Simulation summary

compound, symmetry, case, observed, functional, remark, ΔEf [eV/atom]
Ti₄Zr₂CoRh₅, No. 139, -, -, r²SCAN, doubtful: it includes the strain energy of another functional's geometry, -0.8
In2SbAs, Cm, -, -, PBEsol, -, -0.1
hexagonal BaTiO3, P63/mmc, -, BaTiO3 (P4mm): formation enthalpy = -1659.8 kJ/mol (298 K), r²SCAN, -, -3.4
Pt5Zn, C2/m, -, -, r²SCAN+SOC, doubtful: it includes the strain energy of another functional's geometry, -0.2
MgSc3O, Cmcm, -, -, PBEsol, -, -1.2
Mg₄Ag₅AuInHg, No. 10, -, -, r²SCAN+SOC, doubtful: it includes the strain energy of another functional's geometry, -0.2
perovskite YbFeO₃, -, -, -, PBE0, -, -2.6
MoPt₂S₄Te₂, No. 12, -, -, PET-OMat-S (machine-learned potential), -, -0.2
CoSnBr₆, No. 15, -, -, r²SCAN+U+rVV10, -, -0.7
KBaAmWO6, F-43m, -, -, r²SCAN, -, -2.8
PtNi₂Cu₃, No. 38, -, -, PET-OMat-S (machine-learned potential), -, 0.0
La3IrSn3Ge2, P-62m, -, -, r²SCAN, -, -0.8
Y₂ZrAu₆, No. 12, -, -, r²SCAN, -, -0.7
MoGaAs, No. 129, -, -, PBEsol, -, -0.3
Ni₆SnTe₂, No. 107, -, -, r²SCAN, -, -0.1
Sc₂Rh₄InGa, No. 123, -, -, r²SCAN, -, -1.0
Nb₁.₅Hf₁.₅Si₂, No. 127, randomly substituted solid solution, -, r²SCAN, -, -0.8
Rh₂ZnGa, No. 123, -, -, r²SCAN, -, -0.7
AuSbS₂, No. 2, -, -, LDA, doubtful: it includes the strain energy of another functional's geometry, -0.1
MgAg₃Ga₃, No. 148, -, -, r²SCAN, -, 0.0
Ta₅Zn, No. 189, -, -, PBEsol, -, 0.2
K₂Cu₃P₄O₁₂F₄, No. 14, -, -, r²SCAN+U, -, -2.3
GaCr₄N₃, No. 63, -, -, r²SCAN, -, -0.7
Sc₈CuIn₃, No. 186, -, -, r²SCAN, -, -0.4